Computed values

Se2Te in P41212 by PET-MAD-S 1.6 (machine-learned potential) -> cell volume per atom 31.1 Å^3/atom
CdHgMg5S7 in R3m by LDA -> theoretical energy band gap 1.18 eV
ordered KCuSe0.25S0.75 in Imm2, (010) in-plane biaxial strain of -1.2% by PBEsol -> E_strain 3.177 meV/atom, average in-plane normal stress (+ tensile, − compressive) -2.018 GPa
Y5Rh2In4 in Pbam by r2SCAN -> Y-4d N(EF) per eV per Y atom 0.59, Rh-4d N(EF) per eV per Rh atom 0.27, In-5s N(EF) per eV per In atom 0.030, In-5p N(EF) per eV per In atom 0.42
zinc-blende ZnSe in F-43m, Cl on Se's site next to Cl on Se's site by r2SCAN (remark: the host may rearrange around Cl_Se–Cl_Se(0)) -> metastable (+/0) charge transition level above the VBM 1.30 eV
Hf4Ru5Sn in P4/mmm, 119Sn Mössbauer spectrum by r2SCAN -> chemical isomer shift of tin relative to SnO2 or CaSnO3 1.24 mm/s, Sn quadrupole splitting 0.65 mm/s, EFG Vzz (Sn) -7.86 ×10²¹ V/m², EFG asymmetry (Sn) 0.00
ZnInGaTe4 in I-4 by r2SCAN+rVV10 -> hole eff. mass (ab plane) 0.53 m_e, effective mass of holes in the c direction 0.58 m_e
CoLi8O6 in P63cm by r2SCAN+U -> EFG Vzz (Co) 4.16 ×10²¹ V/m², EFG asymmetry (Co) 0.00, absolute value of the nuclear quadrupole coupling constant of cobalt 42.3 MHz, highest-frequency Co NQR line 9.06 MHz
L10 RhV by r2SCAN -> unscreened Drude plasma energy 7.10 eV, smallest eigenvalue of the unscreened plasma frequency tensor 7.03 eV, energy of the lowest plasmon mode 11.69 eV, solar absorptivity of the opaque material 34 %, T_lum (film thickness 10 nm) 9 %, width of the hyperbolic region 0.00 eV
FeLa2Te4 in Fd-3m by r2SCAN+rVV10 -> largest atomic magnetic moment 3.44 μ_B, volume magnetization μ0M 0.18 T, absolute value of the spin polarization at EF 43 %, min(E_non-FM) − EFM 8 meV per magnetic atom
AgAs4Ca2Pd3 in P-4m2 by r2SCAN -> unscreened plasma frequency 3.84 eV, root mean square (RMS) electron velocity on the Fermi surface 6.42 ×10⁵ m/s, ρλ 22.4 ×10⁻¹⁶ Ω m², smallest principal plasma frequency 2.69 eV, largest principal value of ωp 4.30 eV, product of resistivity and electron mean free path along the most favourable axis 17.7 ×10⁻¹⁶ Ω m²
Sc2V2O7 in C2/m by r2SCAN+U -> shear modulus of elasticity 54 GPa, E 146 GPa
BiLi3O6Zn2 in C2/m by r2SCAN -> absolute value of the nuclear quadrupole coupling constant of zinc 3.25 MHz, highest-frequency Zn NQR line 0.947 MHz
Sb2Sc3Se in Immm by r2SCAN -> lightness in the CIE L*a*b* color space 69, redness (a*) 0.00, CIELAB b* -1, C* 1
Cl2CrO2Tl in Pmm2, spins antiparallel between neighbouring (010) planes by r2SCAN+rVV10 -> density 5.481 g/cc, nearest-neighbor distance averaged over all atoms 2.196 Å
Cl6Fr2GdNa in Fm-3m by r2SCAN+rVV10 -> theoretical energy band gap 4.41 eV
I2InNa in R3m by r2SCAN+rVV10 -> energy above hull (E_hull) 57 meV/atom, energy of cohesion 2.61 eV per atom, density 4.42 g/cc, ΔHf (incl. SOC) -0.924 eV per atom
Cr3Ni in Pm-3n, (001) in-plane biaxial strain of -0.5% by MEAM (force field) -> cell volume per atom 12.0 Å^3/atom
ordered Sr0.5Ca3.5Mn3AlO10 in P1 by r2SCAN+U -> electron effective mass at 3° from the normal to the ac plane 0.43 m_e, electron effective mass at 3° from the a axis 0.55 m_e, conduction-band effective mass along c 4.6 m_e
Al2Ga3Sc3 in Cmcm by r2SCAN -> absorption cross section per unit volume of a small sphere in water from 400 to 700 nm 15 μm²/μm³, absorption cross section per unit volume of a small sphere in water from 700 to 1350 nm 5.5 μm²/μm³
Rh3Si2Y in P6/mmm by RPA@r2SCAN -> formation energy from the elements -1.00 eV per atom
O6PdRb2Tl2 in C2/m by r2SCAN -> mean phonon frequency ⟨ω⟩ for Rb atoms 93 1/cm, mean phonon frequency ⟨ω⟩ for Tl atoms 109 1/cm, mean phonon frequency ⟨ω⟩ for Pd atoms 258 1/cm, mean phonon frequency ⟨ω⟩ for O atoms 389 1/cm
CrMg2O6W in P21/c by r2SCAN+U -> Bader partial charge averaged over Mg sites 1.77 e, Bader partial charge averaged over Cr sites 1.88 e, Bader partial charge averaged over W sites 2.87 e, Bader partial charge averaged over O sites -1.38 e
GeNiPt2 in Fmmm, holes by r2SCAN + spin-orbit coupling (remark: The undoped crystal's own electrons and holes change the coefficient by 10 μV/K or more up to 10²¹ per cm³ at 300 K, up to 10²¹ at 600 K and up to 10²¹ at 900 K, and the second set's often at heavier doping and lower temperature too. Those values, of which some even have their sign reversed, hang on the overlap, and on giving electrons and holes the same relaxation time. HSE06 gives these bands no gap) -> maximum S²σ/τ at 300 K 15 ×10¹⁰ W/(m K² s), maximum S²σ/τ at 600 K 15 ×10¹⁰ W/(m K² s), maximum S²σ/τ at 900 K 2.6 ×10¹⁰ W/(m K² s)